First-principles data

DFT-PBEsol gives HfVSi2O7 (C2) a formation energy from the elements of -2.78 eV atom⁻¹.
r2SCAN+rVV10 gives Sr2Ge2Se5 (P21/c) a theoretical bandgap of 1.63 eV.
DFT (r2SCAN) gives La8W2Te4SeS (C2/m) (on the lattice of La8Sb2Te4SeS) an average nearest-neighbor distance of 3.019 Å and an avg. NN distance at the W site (6 neighbors) of 2.998 Å.
DFT (r2SCAN) predicts that KSmP4O12 (C2/c) has a hole eff. mass (2° from c) of 2.6 m_0 and an effective mass of holes at 2° to the bc-plane normal of 45 m_0.